{"compound": "Sn5CdTe6", "space_group": "No. 160", "method": "HSE06 with spin-orbit coupling", "theoretical energy gap [eV]": 0.58}
{"compound": "magnesium monoxide", "space_group": "No. 225", "lab value": "band gap = 8.0 eV (rock-salt, approximate value)", "method": "GW (G0W0 from PBE)", "theoretical energy gap [eV]": 7.16}
{"compound": "Cu3Au-type ZnPt3", "method": "revPBE", "theoretical energy gap [eV]": 0.00}
{"compound": "In2Sb2SeTe5", "system": "2D slab, lattice parameters set to Bi2Sb2SeTe5 values", "method": "GGA-PBEsol", "theoretical energy gap [eV]": 0.00}
{"compound": "RuLu", "space_group": "No. 221", "method": "GGA-PBEsol", "theoretical energy gap [eV]": 0.00}
{"compound": "B20 rhodium monosilicide", "space_group": "No. 198", "method": "HSEsol", "theoretical energy gap [eV]": 0.00}
{"compound": "Hf2Br3Cl3", "space_group": "No. 38", "method": "HSE", "theoretical energy gap [eV]": 0.68}
{"compound": "K2Zr3OF12", "space_group": "R-3m", "method": "HSE", "theoretical energy gap [eV]": 7.66}
{"compound": "lanthanum copper oxysulfide", "space_group": "No. 129", "lab value": "band gap = 3.14 eV (tetragonal, direct)", "method": "HSE06+D3(BJ)", "theoretical energy gap [eV]": 2.87}
{"compound": "PSI", "space_group": "No. 14", "method": "HSE", "theoretical energy gap [eV]": 2.62}
{"compound": "yttrium oxide bromide", "space_group": "No. 129", "method": "HSE06+D3", "theoretical energy gap [eV]": 5.60}